Computed values

crystal	symmetry	method	remark	result
CoRh6Ir	P4/mmm	r2SCAN with spin–orbit coupling	-	m_orb(Co) for M ∥ c 0.055 μ_B
Sc3Hf3NbN8	R-3m	r²SCAN	-	scandium 3d occupation number per atom 1.5; normalized first moment of the occupied Sc 3d projected density of states about EF -3.99 eV; hafnium 5d occupation number per atom 2.1; normalized first moment of the occupied Hf 5d projected density of states about EF -4.70 eV; niobium 4d occupation number per atom 2.9; normalized first moment of the occupied Nb 4d projected density of states about EF -5.24 eV
AtI	Cmcm	r2SCAN+rVV10	-	electric field gradient Vzz at At 325 ×10²¹ V/m²; At quadrupolar asymmetry parameter ηQ 0.13; electric field gradient Vzz at I -68.7 ×10²¹ V/m²; I quadrupolar asymmetry parameter ηQ 0.46; magnitude of e²qQ/h at the I site 1143 MHz; highest I NQR frequency 330 MHz
Sc5Pt4Si	P4/mmm	GGA-PBEsol	doubtful	average DOS within approximately ±0.2 eV of the Fermi level 0.550 states/eV per atom
Sc16Ge11Se	P-4	r²SCAN	-	mass per unit volume 4.73 g/cm^3; decomposition energy (negative if stable) 29 meV atom⁻¹; cohesive energy (E_coh) 4.89 eV atom⁻¹; density of states at the Fermi level 0.63 per eV per atom
TaPd3	Fmmm	vdW-DF3-opt1	-	average DOS within approximately ±0.4 eV of the Fermi level 0.401 states/eV per atom
Th3Ni3Sn4	I-43d	Meep, on r2SCAN	-	wire-grid PER at 365 nm 31.4 dB; wire grid polarizer transmission (365 nm) 65 %
K2GeTe4	P21/c	r2SCAN+rVV10 shifted to the HSE06 gap	-	n (λ = 589 nm, E at 19° to a) 2.99; refractive index at 33° from [001] at a wavelength of 589 nm 3.50; real part of the refractive index for E ∥ b at 589 nm 3.50
CdFeF5	C2/c	r2SCAN+U shifted to the HSE06 gap	-	direct absorption edge (α = 1 μm⁻¹) 4.90 eV; calculated blueshift of the absorption onset from the bandgap 0.33 eV; direct absorption edge (α = 10 μm⁻¹) 5.99 eV; direct optical absorption coefficient α at λ = 589 nm 0.00 per μm; η_max of an ideal 0.5 μm thick solar cell (direct transitions only) 0.0 %
Ca3O2(SO4)	Cmc21	r2SCAN with spin–orbit coupling	-	energy separation of the spin-split valence bands 0.00 meV; spin splitting of the conduction band 0.00 meV
Ir6ZnAl5	Cmmm	r²SCAN	-	total DOS at the Fermi energy calculated with SOC 0.11 per eV per atom; spin-orbit-corrected cohesive energy E_coh 5.73 eV atom⁻¹
ordered GaAs0.25P0.25Sb0.5	I-4	HSE	-	lowest q = 0 optical phonon frequency ν_opt (minus sign if imaginary) 71.89 cm-1